Task: estimate the r2SCAN result for monoclinic C1 Li1 O2 in P2_1/c.
Answer: unit-cell volume (Z = 4) 147.8 Å³

Q: What does PET-MAD-S 1.6 (machine-learned potential) give for tetragonal Ba2 Be1 N2 in I4/mmm?
A: The unit cell volume (10 atoms) is 203.1 Å³.